Simulation summary

optB88-vdW predicts that GeS2 [P3121] (+1.5% biaxial strain in the (0001) plane) has a theoretical minimum direct band gap of 1.685 eV.
HLE17 predicts that rhombohedral SnBi2ZrO6 [R3] (applied [0001]–[1-100] shear of +1.5%) has a theoretical minimum direct band gap of 2.869 eV.